Computed values

Q: What does DFT (PBEsol) give for molybdenum manganese nitride (MoMnN) (I-4m2) (remark: another spin order may be lower)?
A: The total spin moment is 2.05 μB per formula unit.

Task: estimate the r2SCAN meta-GGA result for NiVS4 (P-6m2) (remark: another spin order may be lower).
Answer: total spin moment per formula unit 0.65 μB

Task: estimate the r2SCAN meta-GGA result for barium gallium oxide (BaGa4O7) (P63/m).
Answer: total magnetic moment per formula unit 0.00 μB

Task: estimate the r2SCAN+rVV10 result for Al1 Br5 Ra2 Se1 (Cc).
Answer: magnetic moment 0.00 μB per formula unit

Task: estimate the DFT (PBEsol) result for the Sc-Cr-Fe compound ScCr4Fe8 (I4/mmm).
Answer: total spin moment per formula unit 6.66 μB

Q: What does r2SCAN+rVV10 give for Ca1 P2 Pb1 Se6 (P21)?
A: The net moment is 0.00 μB/formula unit.

Task: estimate the r2SCAN+rVV10 result for Na3ScCr2Te6 (C2/m).
Answer: total spin moment 0.00 μB per formula unit

Task: estimate the BEEF-vdW result for Gd3O4Br (R-3m) (remark: the magnetic order is undecided).
Answer: magnetic moment per formula unit 7.00 μB